- Sr4Nb2O9 (P1): DFT (r2SCAN) effective hole mass 2° away from the [110] direction 8.4 m_0, effective hole mass 2° away from the [1−10] direction 18 m_0
- tetragonal Hf2NbSn (P4/mmm): PET-OMat-S (machine-learned potential) V/N 21 Å^3/atom
- Sr3CaO4 (Cmmm), Tb on Ca's site, in the growth that favours it most: r²SCAN with HSE06 band edges formation energy E_f of the defect with charge +1 for a Fermi level at the top of the valence band -4.13 eV, formation energy E_f of the defect with charge 0 for a Fermi level at the top of the valence band 0.66 eV
- monoclinic VSnNbS6 (Cm): HSE06+D3(BJ) maximum spin magnetic moment on a single atom 1.606 Bohr magnetons
- rhombohedral In2Ti6Si2O(PO4)12 (R-3): DFT (r2SCAN) shear elastic modulus 49 GPa, Young modulus 123 GPa
- tetragonal La2Pd2O5(111)/SiO2(100) [I-42d] heterojunction: r²SCAN+rVV10 with HSE06 band edges valence band offset (La2Pd2O5 relative to SiO2) 2.72 eV, conduction band offset (La2Pd2O5 relative to SiO2) -2.25 eV
- orthorhombic Fe2CoRhP2 (Pmc21): DFT (r2SCAN) worst-axis ρ0λ 43.8 ×10⁻¹⁶ Ω m², transport spin polarization Pt 21 %
- orthorhombic MgV2Se4 (Pmc21): r²SCAN+rVV10 calculated min. direct gap 0.20 eV
- C16H14K2N6O5 (C2): r²SCAN+rVV10 and r²SCAN (remark: signs depend on the cell's orientation) e34 coefficient 0.00 C m⁻², e36 coefficient -0.01 C m⁻²
- monoclinic C10H19Br2N3 (P21): r²SCAN+rVV10 a-axis electron effective mass 2.0 m_0, effective mass of electrons along the crystallographic b axis 21 m_0
- trigonal Y3Ag2Ga (P-3m1): DFT (r2SCAN) principal component of the electric field gradient at the gallium site -0.71 ×10²¹ V/m², asymmetry parameter of the electric field gradient at Ga 0.00, magnitude of the Ga quadrupole coupling constant 2.92 MHz, highest nuclear quadrupole resonance frequency of gallium 1.46 MHz
- cubic CaPtBi (F-43m): r²SCAN+rVV10 λ_dip (reflectance) 610 nm, reflectance at the dip 26 %
- SrFe4Sb12 (Im-3): DFT (r2SCAN) maximum local moment m_max 1.46 Bohr magnetons, saturation magnetization 0.00 T, magnitude of the spin polarization at the Fermi level 0.00 %, energy by which FM order is favored over the best competing order -46 meV per magnetic atom
- tetragonal BaTiNiP2 (I-4m2): DFT (r2SCAN) E_above_hull 8 meV per atom, cohesion energy 4.79 eV per atom, crystallographic density Dx 5.03 g/cc
- tetragonal Sc4TiN5 (I4/mmm): PBEsol+DMFT at 600 K, paramagnetic m*/m_band (DMFT) 1.09, DMFT Sommerfeld coefficient Cel/T per formula unit 3.9 mJ/(mol K²), DMFT local moment μ_loc (instantaneous) 1.357 Bohr magnetons, DMFT local moment m_loc on long timescales 0.07 Bohr magnetons, DMFT gap in the paramagnetic phase 0.0 eV
- K5Pr4Si4O16F (I-4), at 600 K: DFT (r2SCAN) cubic anharmonic force as a percentage of the harmonic force at classical thermal displacements 21, percentage share of four-phonon interactions in the scattering of heat-conducting phonons 12, percentage of lattice thermal conductivity from wave-like tunnelling 39